Simulation summary

Formula  Symmetry  Method  Reflection dip wavelength λ_dip [nm]  Reflectivity at the dip wavelength [%]
PtRhRu2  #99  r2SCAN meta-GGA  400  73
MnVTiN  #107  r2SCAN meta-GGA  490  48
IrRhSc2  #225  r2SCAN meta-GGA  420  29
Al4InAg3Sr2  #115  r2SCAN meta-GGA  430  47